Computed values

r2SCAN predicts that Ti₄Zr₂C₃S₃ (space group C2/c) has an energy above the convex hull of 39 meV atom⁻¹, a crystal binding energy relative to isolated atoms of 6.58 eV/atom, a DOS(E_F) of 0.23 per eV per atom, a Sommerfeld parameter γ from the bare DOS at E_F of 6.5 mJ/(mol K²) and a mass density of 5.17 g/cc.
r2SCAN gives GaMnCa₂S₅ (space group Cmc2₁) a constant-volume heat capacity at 50 K of 46.8 J/(mol K), a constant-volume heat capacity at 100 K of 118.8 J/(mol K), a constant-volume heat capacity at 200 K of 184.5 J/(mol K), a constant-volume heat capacity at 298 K of 204.3 J/(mol K), a constant-volume heat capacity at 600 K of 219.6 J/(mol K) and a constant-volume heat capacity at 1000 K of 222.3 J/(mol K).
r2SCAN gives Al₁₆Ru₇Sc₆ (space group Fm3̄m) an equilibrium volume at 300 K of 16.26 Å³/atom, a crystal density (300 K) of 4.96 g/cc, a static bulk modulus B_0 of 139 GPa, a B(0 K) of 137 GPa, a B(300 K) of 134 GPa and an isobaric heat capacity at 300 K of 664 J/(mol K).
As measured, Au (Fm-3m) has a standard entropy of 11.4 cal/(mol K) (298 K, third-law calorimetry). As measured, Au (close-packed, Fm-3m) has a Grüneisen parameter of 3.1. As measured, Au (fcc, Fm-3m) has a linear thermal expansion coefficient of 14 10⁻⁶/K (298 K) and a heat capacity of 25.7 J/(mol K) (293 K). PBEsol gives hcp gold (Au) (space group P6₃/mmc) a min. optical phonon freq. at Γ (imag. as negative) of 39.68 cm-1, an average linear thermal expansion coefficient at 300 K of 14.84 ppm/K, a Gruneisen gamma at 300 K of 3.193, a constant-pressure heat capacity at 300 K of 25.78 J/(mol K) and an entropy at 298.15 K of 48.24 J/(mol K).
r²SCAN, quasi-harmonic to first order, at constant pressure, with the electrons' part, if any predicts that BaInO3 (space group Pm-3m) has a C_p(300 K) from r2SCAN of 116.0 J/(mol K).
r2SCAN predicts that eta-carbide-type Cu₃Ti₃O has a phonon entropy at 50 K of 10.5 J/(mol K), a phonon entropy at 100 K of 48.3 J/(mol K), a phonon entropy at 200 K of 126.7 J/(mol K), a phonon entropy at 298 K of 185.5 J/(mol K), a phonon entropy at 600 K of 299.6 J/(mol K) and a phonon entropy at 1000 K of 387.1 J/(mol K).
r2SCAN gives Ga₃Ru₄W (space group R3̄m) an energy above the convex hull of 0.0 meV atom⁻¹, a crystal binding energy relative to isolated atoms of 5.55 eV/atom, a DOS(E_F) of 0.31 per eV per atom, a Sommerfeld parameter γ from the bare DOS at E_F of 5.76 mJ/(mol K²), a mass density of 11.95 g/cc and a formation energy E_f calculated with spin–orbit coupling (SOC) of -0.333 eV/atom.
r2SCAN gives AuBaF₆ (space group P1̄) a constant-volume heat capacity at 50 K of 48.8 J/(mol K), a constant-volume heat capacity at 100 K of 100.0 J/(mol K), a constant-volume heat capacity at 200 K of 152.0 J/(mol K), a constant-volume heat capacity at 298 K of 172.8 J/(mol K), a constant-volume heat capacity at 600 K of 192.0 J/(mol K) and a constant-volume heat capacity at 1000 K of 196.8 J/(mol K).